First-principles data

We ran GGA-PBE on NiCuBe₂ (Fm3̄m) and found that its volume of the conventional unit cell (16 atoms) is 149.6 Å³.
We ran PET-OMat-S (machine-learned potential) on La₃Ga₆Si₅Ge (R3) and found that its volume of the conventional unit cell (hexagonal axes) is 1004 Å³ and its number of atoms in the cell is 45.
We ran LDA on MgCdCo2Ni2In2 (P-4m2) (remark: doubtful) and found that its volume of the unit cell is 109.6 Å³ and its number of atoms in the cell is 8.
When LaGa₃O₃ (P1) is calculated with r²SCAN, the volume of the unit cell is 1093 Å³, the number of formula units Z is 11 and the volume per atom is 14.19 Å³.
When gallium orthoniobate (P2₁2₁2) is calculated with r²SCAN, the volume of the unit cell (Z = 2) is 128.8 Å³.
When In8Al4P6Sb5As (Cm) is calculated with GGA-PBEsol, the unit cell volume (48 atoms) is 1315 Å³.
When PdPtNi₂GeSi (P4mm) is calculated with LDA, the cell volume is 76.03 Å³ and the number of atoms in the cell is 6.
When Fe₂Zn (Fd3̄m) is calculated with r²SCAN, the volume of the unit cell (24 atoms) is 315.8 Å³ and the volume per atom is 13.16 Å³.